First-principles data

At the DFT-r2SCAN level, Ti₂Pd₂InSb [No. 122] shows a vibrational entropy (50 K) of 18.0 J/(mol K), a vibrational entropy (100 K) of 63.6 J/(mol K), a vibrational entropy (200 K) of 144.0 J/(mol K), a vibrational entropy (298 K) of 198.6 J/(mol K), a vibrational entropy (600 K) of 300.0 J/(mol K) and a vibrational entropy (1000 K) of 375.6 J/(mol K). According to r2SCAN+U, CaNi₄O₈ [No. 166] has a vibrational entropy (50 K) of 8 J/(mol K), a vibrational entropy (100 K) of 34 J/(mol K), a vibrational entropy (200 K) of 108 J/(mol K), a vibrational entropy (298 K) of 186 J/(mol K), a vibrational entropy (600 K) of 370 J/(mol K) and a vibrational entropy (1000 K) of 526 J/(mol K). According to r2SCAN+rVV10, RbCu₃Se₂ [No. 164] has a vibrational entropy (50 K) of 50.4 J/(mol K), a vibrational entropy (100 K) of 114.0 J/(mol K), a vibrational entropy (200 K) of 200.4 J/(mol K), a vibrational entropy (298 K) of 256.2 J/(mol K), a vibrational entropy (600 K) of 358.2 J/(mol K) and a vibrational entropy (1000 K) of 434.4 J/(mol K). Measurements on GeO2 (tetragonal, P42/mnm) find a standard entropy of 39.748 J/(mol K) (298 K). At the DFT-r2SCAN level, germania (GeO2) [No. 119] shows a vibrational entropy (50 K) of 6.0 J/(mol K), a vibrational entropy (100 K) of 17.1 J/(mol K), a vibrational entropy (200 K) of 39.3 J/(mol K), a vibrational entropy (298 K) of 57.9 J/(mol K), a vibrational entropy (600 K) of 100.2 J/(mol K) and a vibrational entropy (1000 K) of 135.6 J/(mol K). According to DFT-r2SCAN, AgInF4 [P21/c] has a vibrational entropy (50 K) of 33.0 J/(mol K), a vibrational entropy (100 K) of 76.2 J/(mol K), a vibrational entropy (200 K) of 145.2 J/(mol K), a vibrational entropy (298 K) of 195.0 J/(mol K), a vibrational entropy (600 K) of 292.8 J/(mol K) and a vibrational entropy (1000 K) of 367.2 J/(mol K). According to r2SCAN+rVV10, InGa₃Sb₄ [No. 215] has a vibrational entropy (50 K) of 51.2 J/(mol K), a vibrational entropy (100 K) of 127.2 J/(mol K), a vibrational entropy (200 K) of 240.8 J/(mol K), a vibrational entropy (298 K) of 315.2 J/(mol K), a vibrational entropy (600 K) of 451.2 J/(mol K) and a vibrational entropy (1000 K) of 552.8 J/(mol K). According to DFT-r2SCAN, Nb₂B₃ [No. 63] has a vibrational entropy (50 K) of 1.5 J/(mol K), a vibrational entropy (100 K) of 11.0 J/(mol K), a vibrational entropy (200 K) of 40.0 J/(mol K), a vibrational entropy (298 K) of 69.0 J/(mol K), a vibrational entropy (600 K) of 139.0 J/(mol K) and a vibrational entropy (1000 K) of 198.5 J/(mol K). According to r2SCAN+rVV10, Sr₃Ca₃As₄P₂ [No. 189] has a vibrational entropy (50 K) of 41 J/(mol K), a vibrational entropy (100 K) of 142 J/(mol K), a vibrational entropy (200 K) of 305 J/(mol K), a vibrational entropy (298 K) of 415 J/(mol K), a vibrational entropy (600 K) of 618 J/(mol K) and a vibrational entropy (1000 K) of 770 J/(mol K). At the DFT-r2SCAN level, cobalt digermanide (CoGe2) [No. 64] shows a vibrational entropy (50 K) of 5.7 J/(mol K), a vibrational entropy (100 K) of 26.1 J/(mol K), a vibrational entropy (200 K) of 64.5 J/(mol K), a vibrational entropy (298 K) of 91.5 J/(mol K), a vibrational entropy (600 K) of 141.9 J/(mol K) and a vibrational entropy (1000 K) of 179.7 J/(mol K). According to DFT-r2SCAN, La2H4S [R-3m] has a vibrational entropy (50 K) of 10.5 J/(mol K), a vibrational entropy (100 K) of 36.4 J/(mol K), a vibrational entropy (200 K) of 81.2 J/(mol K), a vibrational entropy (298 K) of 116.9 J/(mol K), a vibrational entropy (600 K) of 203.0 J/(mol K) and a vibrational entropy (1000 K) of 281.4 J/(mol K). Experiment gives GaSe (phase not stated) a standard entropy of 16.8 cal/(mol K) (298 K). At the r2SCAN+rVV10 level, γ′-gallium(II) selenide (GaSe) shows a vibrational entropy (50 K) of 9.0 J/(mol K), a vibrational entropy (100 K) of 25.6 J/(mol K), a vibrational entropy (200 K) of 52.2 J/(mol K), a vibrational entropy (298 K) of 70.4 J/(mol K), a vibrational entropy (600 K) of 104.2 J/(mol K) and a vibrational entropy (1000 K) of 129.4 J/(mol K). At the r2SCAN+rVV10 level, ZnInGaTe₄ [No. 82] shows a vibrational entropy (50 K) of 56.0 J/(mol K), a vibrational entropy (100 K) of 130.2 J/(mol K), a vibrational entropy (200 K) of 234.5 J/(mol K), a vibrational entropy (298 K) of 300.3 J/(mol K), a vibrational entropy (600 K) of 420.7 J/(mol K) and a vibrational entropy (1000 K) of 508.9 J/(mol K). According to DFT-r2SCAN, barium chloroarsenate (Ba5(AsO4)3Cl) [No. 176] has a vibrational entropy (50 K) of 69 J/(mol K), a vibrational entropy (100 K) of 200 J/(mol K), a vibrational entropy (200 K) of 412 J/(mol K), a vibrational entropy (298 K) of 567 J/(mol K), a vibrational entropy (600 K) of 884 J/(mol K) and a vibrational entropy (1000 K) of 1140 J/(mol K). At the DFT-r2SCAN level, W₇Mo [No. 229] shows a vibrational entropy (50 K) of 15.2 J/(mol K), a vibrational entropy (100 K) of 74.4 J/(mol K), a vibrational entropy (200 K) of 181.6 J/(mol K), a vibrational entropy (298 K) of 254.4 J/(mol K), a vibrational entropy (600 K) of 389.6 J/(mol K) and a vibrational entropy (1000 K) of 491.2 J/(mol K). According to r2SCAN+rVV10, BaAl2S4 [Cccm] has a vibrational entropy (50 K) of 21.0 J/(mol K), a vibrational entropy (100 K) of 62.3 J/(mol K), a vibrational entropy (200 K) of 136.5 J/(mol K), a vibrational entropy (298 K) of 193.2 J/(mol K), a vibrational entropy (600 K) of 305.9 J/(mol K) and a vibrational entropy (1000 K) of 392.7 J/(mol K). According to DFT-r2SCAN, CuPtO₂ [No. 53] has a vibrational entropy (50 K) of 6.8 J/(mol K), a vibrational entropy (100 K) of 24.0 J/(mol K), a vibrational entropy (200 K) of 56.8 J/(mol K), a vibrational entropy (298 K) of 84.0 J/(mol K), a vibrational entropy (600 K) of 144.0 J/(mol K) and a vibrational entropy (1000 K) of 192.8 J/(mol K). At the DFT-r2SCAN level, Y₂SiO₄S [No. 57] shows a vibrational entropy (50 K) of 8.0 J/(mol K), a vibrational entropy (100 K) of 36.0 J/(mol K), a vibrational entropy (200 K) of 100.0 J/(mol K), a vibrational entropy (298 K) of 153.6 J/(mol K), a vibrational entropy (600 K) of 269.6 J/(mol K) and a vibrational entropy (1000 K) of 365.6 J/(mol K). At the DFT-r2SCAN level, SrCaGa₂N₂ [No. 99] shows a vibrational entropy (50 K) of 16.2 J/(mol K), a vibrational entropy (100 K) of 54.6 J/(mol K), a vibrational entropy (200 K) of 122.4 J/(mol K), a vibrational entropy (298 K) of 171.6 J/(mol K), a vibrational entropy (600 K) of 268.2 J/(mol K) and a vibrational entropy (1000 K) of 342.6 J/(mol K). At the DFT-r2SCAN level, YZr₄O₉ [No. 1] shows a vibrational entropy (50 K) of 13 J/(mol K), a vibrational entropy (100 K) of 56 J/(mol K), a vibrational entropy (200 K) of 164 J/(mol K), a vibrational entropy (298 K) of 260 J/(mol K), a vibrational entropy (600 K) of 473 J/(mol K) and a vibrational entropy (1000 K) of 644 J/(mol K). According to r2SCAN+U, CoGeF₆ [No. 148] has a vibrational entropy (50 K) of 11.2 J/(mol K), a vibrational entropy (100 K) of 43.2 J/(mol K), a vibrational entropy (200 K) of 112.8 J/(mol K), a vibrational entropy (298 K) of 171.2 J/(mol K), a vibrational entropy (600 K) of 294.4 J/(mol K) and a vibrational entropy (1000 K) of 392.0 J/(mol K). According to DFT-r2SCAN, Ta4Ni2N [Fd-3m] has a vibrational entropy (50 K) of 16.1 J/(mol K), a vibrational entropy (100 K) of 64.4 J/(mol K), a vibrational entropy (200 K) of 147.7 J/(mol K), a vibrational entropy (298 K) of 206.5 J/(mol K), a vibrational entropy (600 K) of 320.6 J/(mol K) and a vibrational entropy (1000 K) of 408.1 J/(mol K). According to r2SCAN+rVV10, Al2GeTe [I-42d] has a vibrational entropy (50 K) of 15.2 J/(mol K), a vibrational entropy (100 K) of 43.6 J/(mol K), a vibrational entropy (200 K) of 91.2 J/(mol K), a vibrational entropy (298 K) of 125.6 J/(mol K), a vibrational entropy (600 K) of 191.6 J/(mol K) and a vibrational entropy (1000 K) of 241.6 J/(mol K). At the DFT-r2SCAN level, Ca₂MgBiN [No. 123] shows a vibrational entropy (50 K) of 16.5 J/(mol K), a vibrational entropy (100 K) of 49.5 J/(mol K), a vibrational entropy (200 K) of 108.5 J/(mol K), a vibrational entropy (298 K) of 151.5 J/(mol K), a vibrational entropy (600 K) of 234.0 J/(mol K) and a vibrational entropy (1000 K) of 296.5 J/(mol K). According to r2SCAN+rVV10, SnGeOF₂ [No. 12] has a vibrational entropy (50 K) of 20.5 J/(mol K), a vibrational entropy (100 K) of 53.5 J/(mol K), a vibrational entropy (200 K) of 110.0 J/(mol K), a vibrational entropy (298 K) of 151.0 J/(mol K), a vibrational entropy (600 K) of 231.5 J/(mol K) and a vibrational entropy (1000 K) of 294.0 J/(mol K). According to DFT-r2SCAN, La₃SbO₃ [No. 12] has a vibrational entropy (50 K) of 25.9 J/(mol K), a vibrational entropy (100 K) of 77.7 J/(mol K), a vibrational entropy (200 K) of 161.7 J/(mol K), a vibrational entropy (298 K) of 221.9 J/(mol K), a vibrational entropy (600 K) of 337.4 J/(mol K) and a vibrational entropy (1000 K) of 424.9 J/(mol K). At the r2SCAN+rVV10 level, CaCd₂Sb₂ [No. 164] shows a vibrational entropy (50 K) of 41.5 J/(mol K), a vibrational entropy (100 K) of 99.5 J/(mol K), a vibrational entropy (200 K) of 176.5 J/(mol K), a vibrational entropy (298 K) of 224.5 J/(mol K), a vibrational entropy (600 K) of 310.5 J/(mol K) and a vibrational entropy (1000 K) of 374.0 J/(mol K). At the DFT-r2SCAN level, Cu₂MgIn₂S₅ [No. 8] shows a vibrational entropy (50 K) of 42 J/(mol K), a vibrational entropy (100 K) of 112 J/(mol K), a vibrational entropy (200 K) of 232 J/(mol K), a vibrational entropy (298 K) of 318 J/(mol K), a vibrational entropy (600 K) of 484 J/(mol K) and a vibrational entropy (1000 K) of 609 J/(mol K). According to r2SCAN+rVV10, Sr₂Bi₂Te₅ [No. 164] has a vibrational entropy (50 K) of 87.3 J/(mol K), a vibrational entropy (100 K) of 202.5 J/(mol K), a vibrational entropy (200 K) of 346.5 J/(mol K), a vibrational entropy (298 K) of 433.8 J/(mol K), a vibrational entropy (600 K) of 588.6 J/(mol K) and a vibrational entropy (1000 K) of 702.9 J/(mol K). According to DFT-r2SCAN, BaCuScS₃ [No. 63] has a vibrational entropy (50 K) of 19.2 J/(mol K), a vibrational entropy (100 K) of 61.8 J/(mol K), a vibrational entropy (200 K) of 137.4 J/(mol K), a vibrational entropy (298 K) of 190.8 J/(mol K), a vibrational entropy (600 K) of 291.0 J/(mol K) and a vibrational entropy (1000 K) of 366.6 J/(mol K). According to DFT-r2SCAN, lead diselenite (PbSe2O5) [No. 14] has a vibrational entropy (50 K) of 36.0 J/(mol K), a vibrational entropy (100 K) of 84.8 J/(mol K), a vibrational entropy (200 K) of 163.2 J/(mol K), a vibrational entropy (298 K) of 222.4 J/(mol K), a vibrational entropy (600 K) of 343.2 J/(mol K) and a vibrational entropy (1000 K) of 440.8 J/(mol K). At the DFT-r2SCAN level, Sr2Si5N8 [Pmn21] shows a vibrational entropy (50 K) of 14 J/(mol K), a vibrational entropy (100 K) of 50 J/(mol K), a vibrational entropy (200 K) of 134 J/(mol K), a vibrational entropy (298 K) of 212 J/(mol K), a vibrational entropy (600 K) of 405 J/(mol K) and a vibrational entropy (1000 K) of 578 J/(mol K). When Bi2O2(SeO3) (Aem2) is measured, the standard entropy is 240 J/(mol K) (polycrystal, 298.15 K, decomposition equilibrium). At the r2SCAN+rVV10 level, α-Bi2O2(SeO3) [Aem2] shows a vibrational entropy (50 K) of 32.0 J/(mol K), a vibrational entropy (100 K) of 81.6 J/(mol K), a vibrational entropy (200 K) of 161.6 J/(mol K), a vibrational entropy (298 K) of 221.6 J/(mol K), a vibrational entropy (600 K) of 344.8 J/(mol K) and a vibrational entropy (1000 K) of 443.2 J/(mol K).